According to DFT-PBEsol, InGdPtGe2 (I-4m2) (remark: another spin order may be lower) has a magnetic moment per formula unit of 6.86 μB.

At the DFT-r2SCAN level, GeLaPt (R32) shows a magnetic moment per formula unit of 0.00 μB.